Simulation summary

## HfZrTi₂O₈ (No. 47)
MACE-MPA-0 (machine-learned potential) results
cell volume (12 atoms): 142.6 Å³
volume per atom: 11.89 Å³

## K₂AlP₂S₇ (No. 12)
r2SCAN+rVV10 results
cell volume (Z = 4): 1163 Å³

## Ba₄Mn₂O₇ (No. 64)
r²SCAN results
cell volume: 842.4 Å³
number of formula units Z: 4

## CuC3N3H4Cl (P-1)
r2SCAN+rVV10 results
cell volume (24 atoms): 257.8 Å³